Computed values

When LiAlAs2O7 (C2) is calculated with r²SCAN (remark: signs depend on the cell's orientation), the 61 component of the linear electro-optic tensor r is -2.85 pm/V, the 63 component of the linear electro-optic tensor r is 2.50 pm/V, the 32 component of the linear electro-optic tensor r is -0.95 pm/V, the 41 component of the linear electro-optic tensor r is 0.93 pm/V, the 12 component of the linear electro-optic tensor r is -0.61 pm/V and the 43 component of the linear electro-optic tensor r is -0.25 pm/V.
We ran r²SCAN on ScHfTaO6 (P42nm) (remark: signs depend on the cell's orientation) and found that its 51 component of the linear electro-optic tensor r is -0.79 pm/V, its 13 component of the linear electro-optic tensor r is -0.65 pm/V and its 33 component of the linear electro-optic tensor r is -0.12 pm/V.